{"formula": "(111)-oriented NaCl-type americium antimonide surface", "case": "terminated by half a layer of Sb, with Am beneath", "xc": "r²SCAN+rVV10", "tensile surface stress averaged over directions [N/m]": -0.2}
{"formula": "AuInZn", "sg": "F-43m, cubic", "xc": "r²SCAN", "reflectance (450 nm) [%]": 61, "reflectance (550 nm) [%]": 68, "reflectance (633 nm) [%]": 81, "reflectance (650 nm) [%]": 82}